Calculated properties

- Ca2RuO4(100) surface (Pbca, orthorhombic), O-terminated, with O and Ca2Ru beneath, from the bulk band edges: r²SCAN surface ionization potential (IP) 4.14 eV
- CsGa5Sb6 (Pnn2), (010) surface: r²SCAN+rVV10 surface ionization potential (IP) 1.77 eV
- Na5Cd4ReO10 (C2/m), (151) surface: r²SCAN+rVV10 surface ionization potential (IP) 4.69 eV
- YAsP4 (P21/m), (10-1) surface, ending in As (out of YAs) over Y (out of YAs) and 2 P, from the bulk band edges: r²SCAN surface ionization potential (IP) 5.01 eV
- ZrSe2I2 (C2/m), sheet, 3 layers: LDA surface ionization potential (IP) 5.87 eV
- olivine Mn2GeS4(010) surface, S-terminated, with Mn beneath, from the bulk band edges: r²SCAN surface ionization potential (IP) 5.67 eV
- GdNbO4 (I41/a), (101) surface, ending in GdO over O, from the bulk band edges: HSE06 surface ionization potential (IP) 6.49 eV
- BeGeAsP(001) surface (I212121, orthorhombic), terminated by half a plane of As, with BeGe beneath, from the bulk band edges: r²SCAN surface ionization potential (IP) 5.48 eV
- RbSb2 (C2/m), (20-1) surface, ending in Rb over Sb, from the bulk band edges: HSE06 surface ionization potential (IP) 2.95 eV
- NiTiTeO6(0001) surface (P-31c, trigonal): r²SCAN+U surface ionization potential (IP) 7.26 eV
- Cu2CrS4, Fe substituting for Cu in a sheet, 1 in 8: PBEsol ionization potential (IP) 5.26 eV
- CaLaCuSe2S(010) surface (Cmcm, orthorhombic), Ca-terminated, with 2 Se beneath, from the bulk band edges: HSE06 surface ionization potential (IP) 4.39 eV
- LaNiSb(100) surface (F-43m, cubic), LaSb-terminated, with Ni beneath, from the bulk band edges: HSE06 surface ionization potential (IP) 3.45 eV
- parsonsite (Pb2UO2(PO4)2), (010) face: r²SCAN surface ionization potential (IP) 6.76 eV
- tetragonal spinel LiZnNbO4(100) surface, terminated by half a plane of Li, with 2 O beneath, from the bulk band edges: r²SCAN surface ionization potential (IP) 6.46 eV
- K2PO3F(001) surface (Pnma, orthorhombic), K-terminated, with 2 O beneath, from the bulk band edges: r²SCAN surface ionization potential (IP) 5.24 eV